Simulation summary

With PBE0, we obtain for CsMoO2(AsO4) (Fddd) an E_f of -1.8 eV atom⁻¹.
Calculations on Lu2OSe2 (P21/c) with r2SCAN+rVV10 yield an E_f of -2.7 eV atom⁻¹.
Calculations on WNb2 (P-3m1) with SevenNet-0 (machine-learned potential) yield an E_f of -0.1 eV atom⁻¹.
Calculations on YCBr (C2/m) with r2SCAN+rVV10 yield an E_f of -1.3 eV atom⁻¹.
Calculations on LiScHf2N4 (I-4m2) with r²SCAN yield an E_f of -1.8 eV atom⁻¹.
Calculations on CuAu-ordered CuInTe2 (P-4m2) with PBE yield an E_f of -0.3 eV atom⁻¹. In experiments on CuInTe2 (I-42d), the formation enthalpy is -107.1 kJ/mol, or -0.2775 eV/atom.
With PBE, we obtain for YSb(BO3)2 (P-1) (spin polarization neglected) an E_f of -2.4 eV atom⁻¹.
Calculations on RbK7GaSn (P3m1) with r²SCAN yield an E_f of -0.1 eV atom⁻¹.
Calculations on La2ThTi2N6 (I4/mmm) (spin polarization neglected) with r²SCAN yield an E_f of -1.8 eV atom⁻¹.
With r²SCAN, we obtain for ScMgMn6Ge5 (R3m) an E_f of -0.2 eV atom⁻¹.
With r2SCAN+rVV10, we obtain for TiSnTe (P4/nmm) an E_f of -0.5 eV atom⁻¹.
Calculations on Li2SrMg3 (P6/mmm) with r²SCAN yield an E_f of 0.0 eV atom⁻¹.
With LDA, we obtain for GeSi2N4 (P21/m) (remark: doubtful: it includes the strain energy of another functional's geometry) an E_f of -1.1 eV atom⁻¹.
Calculations on Tc2RuP4 (C2/m) with r²SCAN yield an E_f of -0.6 eV atom⁻¹.
Calculations on SrSnGe2 (P4/mmm) with PBEsol yield an E_f of -0.3 eV atom⁻¹.
Calculations on HfH3 (Pm-3n) with r²SCAN yield an E_f of -0.3 eV atom⁻¹.